- ZnY$_{2}$Se$_{4}$ spinel, Zr$_{Y}$ defect, at the defect's most favorable μ limit: r²SCAN+rVV10 with HSE06 band edges (remark: Its formation energy is below zero at every Fermi level, so either the crystal takes up this defect in bulk, or a competing phase that would limit it isn't listed) formation energy in the +1 charge state with the Fermi level at the valence band maximum -1.29 eV, formation energy in the 0 charge state with the Fermi level at the valence band maximum -0.25 eV
- GeAsSe [Pnna], N$_{Se}$ defect, at the defect's most favorable μ limit: r²SCAN+rVV10 with HSE06 band edges formation energy in the +1 charge state with the Fermi level at the valence band maximum 2.56 eV, formation energy in the 0 charge state with the Fermi level at the valence band maximum 2.93 eV, formation energy in the -1 charge state with the Fermi level at the valence band maximum 3.70 eV
- PtMgSr$_{3}$O$_{6}$ [R-3c], V$_{Pt}$ defect, at the defect's most favorable μ limit: r²SCAN with HSE06 band edges formation energy in the +2 charge state with the Fermi level at the valence band maximum 5.19 eV, formation energy in the 0 charge state with the Fermi level at the valence band maximum 5.68 eV, formation energy in the -1 charge state with the Fermi level at the valence band maximum 7.18 eV, formation energy in the -2 charge state with the Fermi level at the valence band maximum 8.07 eV, formation energy in the -3 charge state with the Fermi level at the valence band maximum 9.34 eV, formation energy in the -4 charge state with the Fermi level at the valence band maximum 11.19 eV
- Nb$_{2}$P$_{4}$O$_{15}$ [P2$_{1}$], H$_{i}$ defect, at the defect's most favorable μ limit: r²SCAN with HSE06 band edges formation energy in the +1 charge state with the Fermi level at the valence band maximum -3.38 eV, formation energy in the 0 charge state with the Fermi level at the valence band maximum 0.97 eV, formation energy in the -1 charge state with the Fermi level at the valence band maximum 6.40 eV
- BaHf(PO4)2 [C2/m], interstitial O, in the growth that favours it most: r²SCAN with HSE06 band edges (remark: further charges may be stable) formation energy in the 0 charge state with the Fermi level at the valence band maximum 2.92 eV, formation energy in the -1 charge state with the Fermi level at the valence band maximum 6.42 eV, formation energy in the -2 charge state with the Fermi level at the valence band maximum 9.86 eV
- double perovskite MoMgBa$_{2}$O$_{6}$, V$_{Mo}$ defect, at the defect's most favorable μ limit: r²SCAN with HSE06 band edges formation energy in the +3 charge state with the Fermi level at the valence band maximum 1.88 eV, formation energy in the +1 charge state with the Fermi level at the valence band maximum 5.01 eV, formation energy in the -1 charge state with the Fermi level at the valence band maximum 8.74 eV, formation energy in the -2 charge state with the Fermi level at the valence band maximum 10.75 eV, formation energy in the -3 charge state with the Fermi level at the valence band maximum 13.46 eV
- iridium triarsenide (IrAs$_{3}$) [Im-3], C$_{As}$ defect, at the defect's most favorable μ limit: r²SCAN with HSE06 band edges formation energy in the 0 charge state with the Fermi level at the valence band maximum 3.56 eV, formation energy in the -1 charge state with the Fermi level at the valence band maximum 3.56 eV
- calcite-type zinc carbonate, Cu$_{Zn}$ defect, at the defect's most favorable μ limit: r²SCAN with HSE06 band edges formation energy in the -1 charge state with the Fermi level at the valence band maximum 3.60 eV
- Ga$_{2}$SbSe$_{4}$ [P4/nnc], V$_{Ga}$ defect, 4d position, fractional coordinates 0.25, 0.75, 0, optimal growth conditions for forming this defect: r²SCAN+rVV10 with HSE06 band edges formation energy in the -1 charge state with the Fermi level at the valence band maximum 3.25 eV, formation energy in the -3 charge state with the Fermi level at the valence band maximum 4.24 eV
- In4Se3 [Pnnm], Se vacancy, site 4g at 0.34 0.42 0, in the growth that favours it most: r²SCAN+rVV10 with HSE06 band edges (remark: further charges may be stable) formation energy in the +2 charge state with the Fermi level at the valence band maximum 0.92 eV, formation energy in the 0 charge state with the Fermi level at the valence band maximum 0.92 eV, formation energy in the -1 charge state with the Fermi level at the valence band maximum 1.83 eV, formation energy in the -2 charge state with the Fermi level at the valence band maximum 2.74 eV
- chalcopyrite copper indium sulfide [I-42d], N$_{S}$ defect, at the defect's most favorable μ limit: r²SCAN with HSE06 band edges (remark: further charges may be stable) formation energy in the -1 charge state with the Fermi level at the valence band maximum 3.16 eV
- InHgAsSe [R3m], F$_{Se}$ defect, at the defect's most favorable μ limit: r²SCAN+rVV10 with HSE06 band edges formation energy in the +1 charge state with the Fermi level at the valence band maximum 0.54 eV, formation energy in the 0 charge state with the Fermi level at the valence band maximum 0.74 eV
- Ba$_{3}$P$_{6}$O$_{6}$N$_{8}$ [P-3], V$_{O}$ defect, atomic chemical potentials pinned by the products of host decomposition: r²SCAN with HSE06 band edges (remark: further charges may be stable) formation energy in the +2 charge state with the Fermi level at the valence band maximum -0.62 eV, formation energy in the +1 charge state with the Fermi level at the valence band maximum -0.09 eV, formation energy in the 0 charge state with the Fermi level at the valence band maximum 1.03 eV
- 2H-molybdenum ditelluride [P6$_{3}$/mmc], W$_{Mo}$ defect, at the defect's most favorable μ limit: r²SCAN+rVV10 with HSE06 band edges (remark: further charges may be stable) formation energy in the 0 charge state with the Fermi level at the valence band maximum 0.09 eV
- zinc-blende ZnO, Cr$_{Zn}$ defect, at the defect's most favorable μ limit: r²SCAN with HSE06 band edges (remark: further charges may be stable) formation energy in the +4 charge state with the Fermi level at the valence band maximum -1.52 eV, formation energy in the +3 charge state with the Fermi level at the valence band maximum -2.23 eV, formation energy in the +2 charge state with the Fermi level at the valence band maximum -2.42 eV, formation energy in the +1 charge state with the Fermi level at the valence band maximum -0.69 eV
- strontium aluminum niobate (Sr$_{2}$AlNbO$_{6}$) [Fm-3m], Si$_{Al}$ defect, at the defect's most favorable μ limit: r²SCAN with HSE06 band edges (remark: further charges may be stable) formation energy in the +1 charge state with the Fermi level at the valence band maximum -2.72 eV, formation energy in the 0 charge state with the Fermi level at the valence band maximum 1.22 eV
- Sr$_{2}$Ge$_{2}$Se$_{5}$ [P2$_{1}$/c], P$_{Se}$ defect, at (0.1, 0.09, 0.94), Wyckoff 4e, for the growth condition that minimizes the defect's E$_{f}$: r²SCAN+rVV10 with HSE06 band edges formation energy in the +1 charge state with the Fermi level at the valence band maximum 0.04 eV, formation energy in the -1 charge state with the Fermi level at the valence band maximum 1.95 eV
- Ag2Mo2O7 [P-1], Cd on Ag's site, site 2i at 0.23 0.73 0.54, in equilibrium with the phases into which the crystal would decompose: r²SCAN with HSE06 band edges (remark: further charges may be stable) formation energy in the +1 charge state with the Fermi level at the valence band maximum -0.90 eV, formation energy in the 0 charge state with the Fermi level at the valence band maximum 1.53 eV
- cubic aluminum nitride [F-43m], V$_{N}$ defect, at the defect's most favorable μ limit: r²SCAN with HSE06 band edges formation energy in the +3 charge state with the Fermi level at the valence band maximum -2.92 eV, formation energy in the +2 charge state with the Fermi level at the valence band maximum -2.26 eV, formation energy in the +1 charge state with the Fermi level at the valence band maximum -1.13 eV, formation energy in the 0 charge state with the Fermi level at the valence band maximum 3.04 eV, formation energy in the -1 charge state with the Fermi level at the valence band maximum 7.86 eV
- Ba$_{2}$Ge$_{2}$Te$_{5}$ [Pna2$_{1}$], V$_{Ba}$ defect, 4a site (0.18, 0.06, 0.48), most favorable growth conditions for the defect: r²SCAN+rVV10 with HSE06 band edges (remark: further charges may be stable) formation energy in the -1 charge state with the Fermi level at the valence band maximum 1.79 eV, formation energy in the -2 charge state with the Fermi level at the valence band maximum 2.42 eV
- Cu2HgSiTe3S [Cm], Te on S's site, in the growth that favours it most: r²SCAN+rVV10 with HSE06 band edges (remark: Its formation energy is below zero at every Fermi level, so either the crystal takes up this defect in bulk, or a competing phase that would limit it isn't listed) formation energy in the 0 charge state with the Fermi level at the valence band maximum -0.17 eV
- gallium nitride (GaN), V$_{Ga}$ defect, at the defect's most favorable μ limit: r²SCAN with HSE06 band edges formation energy in the +3 charge state with the Fermi level at the valence band maximum 5.22 eV, formation energy in the +2 charge state with the Fermi level at the valence band maximum 6.02 eV, formation energy in the 0 charge state with the Fermi level at the valence band maximum 7.17 eV, formation energy in the -1 charge state with the Fermi level at the valence band maximum 8.70 eV, formation energy in the -2 charge state with the Fermi level at the valence band maximum 10.58 eV, formation energy in the -3 charge state with the Fermi level at the valence band maximum 12.93 eV
- Cu6As4S9 [P1], Cu on As's site, site 1a at 0.26 0.75 1.0, in the growth that favours it most: r²SCAN with HSE06 band edges (remark: further charges may be stable) formation energy in the 0 charge state with the Fermi level at the valence band maximum 1.11 eV, formation energy in the -1 charge state with the Fermi level at the valence band maximum 1.13 eV, formation energy in the -2 charge state with the Fermi level at the valence band maximum 1.43 eV, formation energy in the -4 charge state with the Fermi level at the valence band maximum 3.72 eV
- ordered Mg$_{0.2}$Cd$_{0.8}$S [I-4], S$_{i}$ defect, at the defect's most favorable μ limit: r²SCAN+rVV10 with HSE06 band edges formation energy in the +3 charge state with the Fermi level at the valence band maximum 1.13 eV, formation energy in the +2 charge state with the Fermi level at the valence band maximum 0.66 eV, formation energy in the +1 charge state with the Fermi level at the valence band maximum 0.92 eV, formation energy in the 0 charge state with the Fermi level at the valence band maximum 1.48 eV, formation energy in the -1 charge state with the Fermi level at the valence band maximum 4.55 eV, formation energy in the -2 charge state with the Fermi level at the valence band maximum 7.02 eV
- BeHgS$_{2}$ [Pna2$_{1}$], Eu$_{Hg}$ defect, at the defect's most favorable μ limit: r²SCAN with HSE06 band edges formation energy in the +1 charge state with the Fermi level at the valence band maximum 0.12 eV, formation energy in the 0 charge state with the Fermi level at the valence band maximum 1.01 eV
- moganite (silica) [C2/c], V$_{O}$ defect, at (0.21, 0.43, 0.69), Wyckoff 8f, defect E$_{form}$ minimized over allowed chemical potentials: r²SCAN with HSE06 band edges (remark: further charges may be stable) formation energy in the 0 charge state with the Fermi level at the valence band maximum 1.14 eV
- iron trigallide (FeGa$_{3}$) [P4$_{2}$/mnm], Sn$_{Ga}$ defect, 8j site at (0.34, 0.34, 0.26), most favorable growth conditions for the defect: r²SCAN with HSE06 band edges formation energy in the +1 charge state with the Fermi level at the valence band maximum -0.05 eV, formation energy in the 0 charge state with the Fermi level at the valence band maximum 0.61 eV, formation energy in the -1 charge state with the Fermi level at the valence band maximum 1.95 eV
- ScGeSbO$_{6}$ [P4$_{2}$nm], V$_{Ge}$ defect, at the defect's most favorable μ limit: r²SCAN with HSE06 band edges formation energy in the +2 charge state with the Fermi level at the valence band maximum 7.71 eV, formation energy in the 0 charge state with the Fermi level at the valence band maximum 8.24 eV, formation energy in the -3 charge state with the Fermi level at the valence band maximum 13.03 eV, formation energy in the -4 charge state with the Fermi level at the valence band maximum 15.01 eV
- zinc telluride (ZnTe), Mo$_{i}$ defect, at the defect's most favorable μ limit: r²SCAN+rVV10 with HSE06 band edges formation energy in the +3 charge state with the Fermi level at the valence band maximum 2.03 eV, formation energy in the +2 charge state with the Fermi level at the valence band maximum 2.18 eV, formation energy in the +1 charge state with the Fermi level at the valence band maximum 2.87 eV, formation energy in the 0 charge state with the Fermi level at the valence band maximum 4.16 eV, formation energy in the -1 charge state with the Fermi level at the valence band maximum 6.75 eV, formation energy in the -2 charge state with the Fermi level at the valence band maximum 9.38 eV
- ordered Mg$_{0.75}$Hg$_{0.25}$Te [P-43m], Li$_{Hg}$ defect, at the defect's most favorable μ limit: r²SCAN+rVV10 with HSE06 band edges (remark: further charges may be stable) formation energy in the +1 charge state with the Fermi level at the valence band maximum 1.35 eV, formation energy in the 0 charge state with the Fermi level at the valence band maximum 1.05 eV, formation energy in the -1 charge state with the Fermi level at the valence band maximum 1.40 eV
- HgGa4As4Se [R3m], N on Se's site, in the growth that favours it most: r²SCAN+rVV10 with HSE06 band edges formation energy in the 0 charge state with the Fermi level at the valence band maximum 3.08 eV, formation energy in the -1 charge state with the Fermi level at the valence band maximum 3.10 eV
- SbSiTe3 [R-3], As_Te, in the growth that favours it most: r²SCAN+rVV10 with HSE06 band edges formation energy in the 0 charge state with the Fermi level at the valence band maximum 0.48 eV, formation energy in the -1 charge state with the Fermi level at the valence band maximum 0.49 eV